Simulation summary

1. ZnMo2O4 in P1, No. 1: r2SCAN+U elastic stiffness constant C24 10.8 GPa, elastic stiffness constant C25 -2.2 GPa, elastic stiffness constant C26 -4.9 GPa, elastic stiffness constant C34 7.1 GPa, elastic stiffness constant C35 4.1 GPa, elastic stiffness constant C36 -5.2 GPa
2. Ca3Ag6In5 in Immm, No. 71: r2SCAN Ag 4d electron count per atom (filled states) 9.8, DOS-weighted average of E − E_F over occupied Ag 4d states -5.13 eV, In 5s electron count per atom (filled states) 1.4, DOS-weighted average of E − E_F over occupied In 5s states -5.74 eV, In 5p electron count per atom (filled states) 2.7, DOS-weighted average of E − E_F over occupied In 5p states -2.41 eV
3. Mg3ZnS4 in P-43m, Al on Zn's site, in the growth that favours it most: r2SCAN with HSE06 band edges formation energy with the Fermi level at midgap -0.57 eV
4. La2Rh3ZnSn4 in P-4m2: r2SCAN mean Bader effective charge Q_B of La 1.58 e, mean Bader effective charge Q_B of Rh -1.10 e, mean Bader effective charge Q_B of Zn -0.07 e, mean Bader effective charge Q_B of Sn 0.05 e
5. inverse spinel NiAl2O4 in Imma, No. 74, (103) slab: r2SCAN+U (remark: may be polar) γ_surf 1.83 J/m²
6. LaAuOSe in Cmme, No. 67: r2SCAN elastic stiffness constant C44 18.4 GPa, elastic stiffness constant C55 46.8 GPa, elastic stiffness constant C66 37.0 GPa
7. La2Ge2Bi in P4/mbm, No. 127: r2SCAN+rVV10 mean Bader atomic volume of lanthanum 24.0 Å³, mean Bader atomic volume of germanium 26.3 Å³, mean Bader atomic volume of bismuth 34.8 Å³
8. tetragonal Rb2CaH4(001)/SiO2(110) [I-42d] junction, fit 2: r2SCAN+rVV10 shortest nearest-neighbor distance across the interface 1.47 Å
9. RbIrTe2 in P63/mmc, on the lattice of CsIrTe2: DSH calculated energy band gap 1.58 eV
10. Si5C3 in R3m, No. 160, under uniaxial strain of -1% in the [0001] direction: PBEsol lowest zone-center optical phonon frequency (negative if imaginary) 82.14 cm⁻¹
11. Zr2AuB2 in Cmmm, No. 65, in the unit cell of Ti2AuB2: r2SCAN electron-phonon coupling constant λ 0.360, electron mean free path (EMFP) at 300 K 11.53 nm
12. Sr2Cu(PO4)2 in C2/m, No. 12, (001) slab, outermost layer O, subsurface O and Sr, from the bulk band edges: r2SCAN surface electron affinity (EA) 4.34 eV